First-principles data

Formula, Space group, System, Theory, Remark, Result
Hf₂InBa₃O₉, P3̄m1, -, r²SCAN, -, heat of formation -3.1 eV per atom
Sc2In2BN5, R3m, -, GGA-PBEsol, without LO-TO splitting, ω_max(Γ) 692 cm⁻¹
Mo₂MnMgO₈, C2/m, "ion: H, by: interstitial, directions: 1", "r2SCAN+U (on a learned potential's structures, which DFT didn't relax again where its forces were small, with any size correction from that potential's own relaxations)", -, lowest energy barrier for long-range migration of interstitial H 0.11 eV
Nb₃WC₃, R3m, -, MS0, -, volume per atom 12 Å^3/atom
Be₃SrO₄, P6̄2c, at 600 K, r²SCAN, -, upper cut-off frequency enclosing 50% of the integrated spectral thermal conductivity κ(ω) for 100 nm grains 336 cm⁻¹; upper cut-off frequency enclosing 90% of the integrated spectral thermal conductivity κ(ω) for 100 nm grains 637 cm⁻¹
Ru₄MnTa₅, P4/mmm, -, r²SCAN, -, absolute value of the spin moment μ_S at the Ru site (SOC included) 0.13 Bohr magnetons
Sn₂FeLa₆S₁₄, P3, -, HSE, -, high-frequency dielectric constant 6.28; refraction index 2.51; birefringence 0.001; below-gap reflectance 0.185; clamped-ion polarisability 85.3 Å³ per formula unit
AlNi₅Se₈, F4̄3m, -, r²SCAN, "metallic, and in good metals electrons carry most of the heat", B/G 2.37; longitudinal sound velocity 4.62 km/s; v_t 2.40 km/s; v_m 2.69 km/s; Debye temperature 301 K; theoretical minimum κ_L 0.74 W/m-K
Pb₄Na₁₅, I4̄3d, -, r²SCAN, -, calculated energy gap including spin-orbit interaction 0.00 eV
LaY3O6, C2, "Y vacancy, site 4c at 0.25 0.03 0.53, in the growth that favours it most", r2SCAN with HSE06 band edges, -, formation energy E_f of the defect with charge +3 for a Fermi level at the top of the valence band 2.88 eV; formation energy E_f of the defect with charge +2 for a Fermi level at the top of the valence band 3.60 eV; formation energy E_f of the defect with charge 0 for a Fermi level at the top of the valence band 5.13 eV; formation energy E_f of the defect with charge -2 for a Fermi level at the top of the valence band 8.36 eV; formation energy E_f of the defect with charge -3 for a Fermi level at the top of the valence band 10.06 eV
LiNbO3-type magnesium metastannate, -, -, r²SCAN, -, mass density 5.70 g/cc; signed distance to the hull of all other phases (positive above) 6 meV per atom; energy of cohesion 5.01 eV per atom
Zr5Te, C2/m, -, r²SCAN, -, bulk elastic modulus 96 GPa